Within r2SCAN+rVV10, RbCaSb (space group P4/nmm, tetragonal) is found to have a pressure derivative of the average refractive index (dn/dP) of 2.19 10⁻³ per GPa, a largest stress-optical coefficient of 26.3 per TPa, a max. AOFM for longitudinal acoustic waves of 8.27 10⁻¹⁵ s³/kg and a maximum Brillouin figure of merit n⁷p²/(ρv) of 96.4 10⁻⁹ m² s/kg. Rb2SiTe3 (space group P-1, triclinic) was studied in r2SCAN+rVV10, where its pressure derivative of the average refractive index (dn/dP) equals 84.09 10⁻³ per GPa, its largest stress-optical coefficient equals 102.09 per TPa, its max. AOFM for longitudinal acoustic waves equals 290.27 10⁻¹⁵ s³/kg and its maximum Brillouin figure of merit n⁷p²/(ρv) equals 1827 10⁻⁹ m² s/kg. Within r2SCAN+rVV10, LiSCN (space group Pnma, orthorhombic) is found to have a pressure derivative of the average refractive index (dn/dP) of 29.42 10⁻³ per GPa, a largest stress-optical coefficient of 38.03 per TPa, a max. AOFM for longitudinal acoustic waves of 35.1 10⁻¹⁵ s³/kg and a maximum Brillouin figure of merit n⁷p²/(ρv) of 1726.1 10⁻⁹ m² s/kg. Within r2SCAN+rVV10, TlInSiS4 (space group I222, orthorhombic) is found to have a pressure derivative of the average refractive index (dn/dP) of 65.27 10⁻³ per GPa, a largest stress-optical coefficient of 32.5 per TPa, a max. AOFM for longitudinal acoustic waves of 148.71 10⁻¹⁵ s³/kg and a maximum Brillouin figure of merit n⁷p²/(ρv) of 2072.8 10⁻⁹ m² s/kg. KP7 (space group P2_1/m, monoclinic) was studied in r2SCAN+rVV10, where its pressure derivative of the average refractive index (dn/dP) equals 142.35 10⁻³ per GPa, its largest stress-optical coefficient equals 211.71 per TPa, its max. AOFM for longitudinal acoustic waves equals 637.5 10⁻¹⁵ s³/kg and its maximum Brillouin figure of merit n⁷p²/(ρv) equals 7671.7 10⁻⁹ m² s/kg. Within r2SCAN+rVV10, Li2PtH6 (space group Fm-3m, cubic) is found to have a pressure derivative of the average refractive index (dn/dP) of 20.80 10⁻³ per GPa, a largest stress-optical coefficient of 5.6 per TPa, a max. AOFM for longitudinal acoustic waves of 12.2 10⁻¹⁵ s³/kg and a maximum Brillouin figure of merit n⁷p²/(ρv) of 229.5 10⁻⁹ m² s/kg.